Formula	Space group	Case	Functional	Remark	Result
LiUIBr4	C2/m	-	r2SCAN+U	-	energy above the convex hull 45 meV atom⁻¹; density 3.93 g/cm3
Ag2GaCrF8	Cmmm	-	r2SCAN+U	-	saturation magnetic polarisation Js 0.21 T
orthorhombic La12Cu5Sn	No. 71	-	r2SCAN	-	average QTAIM atomic volume of La 30.3 Å^3; average QTAIM atomic volume of Cu 25.7 Å^3; average QTAIM atomic volume of Sn 46.1 Å^3
hexagonal RhIn2	No. 189	(10-10) face, 12.8 Å thin film	HISS	-	calculated energy gap 0.00 eV
C5H9N2O8Tb	C2221	-	HSE06	4f levels left out	calculated Eg^dir 6.43 eV
Ag2PdO2	Immm	-	HSE06	-	calculated Eg^dir 2.24 eV; calculated fundamental gap including spin–orbit effects 1.11 eV
MoMnRuAl	F-43m	-	r2SCAN	-	4d orbital population per Mo atom (occupied states) 5.3; centroid of the occupied Mo 4d PDOS (EF = 0) -3.10 eV; 3d orbital population per Mn atom (occupied states) 5.7; centroid of the occupied Mn 3d PDOS (EF = 0) -2.71 eV; 4d orbital population per Ru atom (occupied states) 7.4; centroid of the occupied Ru 4d PDOS (EF = 0) -3.30 eV
monoclinic Nb3N2	No. 12	(10-1) face	r2SCAN	-	E_vac − EF 3.37 eV
C8H12N2O2	P21/c	-	r2SCAN+rVV10	-	K/G 2.24; speed of longitudinal sound waves 3.97 km/s; S-wave velocity VS 2.10 km/s; average elastic wave velocity vm 2.35 km/s; characteristic Debye temperature Θ 349 K; minimum lattice thermal conductivity 1.1 W m-1 K-1
Zr5B2Te	I4/mcm	-	r2SCAN	-	net spin moment μS from a spin-orbit calculation 0.76 μB per formula unit
rhombohedral SbSiSe3	No. 148	neutral vacant Se site, Se-rich regime	r2SCAN+rVV10	-	formation energy of the unrelaxed defect 2.52 eV; variation of the total magnetic moment 0.0 μB
monoclinic Cs3Mg2PaS6	No. 12	-	r2SCAN+rVV10 shifted to the HSE06 gap	-	photon energy hν at the 1 per micron onset of direct absorption 3.56 eV; calculated blueshift of the absorption onset from the bandgap 0.21 eV; photon energy hν at the 10 per micron onset of direct absorption 3.71 eV; direct absorption coefficient at 589 nm 0.00 per μm; ideal solar cell efficiency for a 0.5 μm thick absorber with direct absorption only 1.3 %
Ba2Pt3CuSn4	P-4m2	-	r2SCAN	-	N(EF) 0.47 per eV per atom
V8N	P42/mnm	at 300 K	r2SCAN	metallic, and in good metals electrons carry most of the heat; the lattice part leaves out scattering by electrons, so may be too high	κ_lat (a axis) 30 W m-1 K-1; lattice thermal conductivity κl in the b direction 30 W m-1 K-1; lattice thermal conductivity κl in the c direction 66 W m-1 K-1
trigonal La3Se2S	No. 164	-	r2SCAN+rVV10	-	main component Vzz of the EFG tensor at Se 0.25 ×10²¹ V/m²; asymmetry parameter of the electric field gradient at Se 0.00; main component Vzz of the EFG tensor at S -0.26 ×10²¹ V/m²; asymmetry parameter of the electric field gradient at S 0.00; magnitude of CQ(S) 0.441 MHz; highest S NQR frequency 0.221 MHz
tetragonal La5CdSi2	No. 140	-	r2SCAN	-	La 5d partial density of states at the Fermi level per eV per La atom 1.05; La 4f partial density of states at the Fermi level per eV per La atom 0.090; Cd 4d partial density of states at the Fermi level per eV per Cd atom 0.016; Si 3p partial density of states at the Fermi level per eV per Si atom 0.25
SrTiO3 (100)/PrSF (001) interface	-	-	r2SCAN+rVV10 with HSE06 band edges	4f levels left out	hole barrier from the film into the substrate 0.134 eV; electron barrier from the substrate into the film 1.39 eV
Mg2Y6Ga3Si	I4mm	-2.4% biaxial strain in the (001) plane	PBEsol	-	frequency of the lowest Γ-point optical mode (negative values denote imaginary frequencies) 78.20 cm^-1
Tl3BiNp2O9	P-3m1	-	r2SCAN shifted to the HSE06 gap	-	calculated blueshift of the absorption onset from the bandgap 0.18 eV; photon energy hν at the 10 per micron onset of direct absorption 2.97 eV; direct absorption coefficient at 589 nm 0.00 per μm; ideal solar cell efficiency for a 0.5 μm thick absorber with direct absorption only 7.3 %
amorphous O62.5Al25Hf12.5	-	Mg-for-Hf substitution, site-to-site average	r2SCAN	the same calculation in HSE06 failed its lab check; a learned potential made the glass	ε(0/-) − Ev 1.00 eV; ε(-/2-) − Ev 0.73 eV; ε(0/2-) − Ev 0.86 eV
tetragonal BaMo4O8(PO4)2	No. 121	Fe-for-Mo substitution	r2SCAN with HSE06 band edges	further charges may be stable	number of unpaired electrons in the 0 charge state 4; number of unpaired electrons in the -1 charge state 5
tetragonal Cs3OsO4	No. 139	neutral vacant Cs site (8-fold site), 32-atom cell, chemical potentials of the pure elements	GAM	doubtful: it includes the strain energy of another functional's geometry	E_f 1.34 eV
IrCu4Zn3	Immm	-	r2SCAN	-	average Ir Bader charge -0.90 e; average Cu Bader charge -0.04 e; average Zn Bader charge 0.36 e
hexagonal Sc3IrPd2Sn3	No. 189	193Ir Mössbauer effect	r2SCAN	-	δIS (Ir, rel. to Ir metal) 0.19 mm/s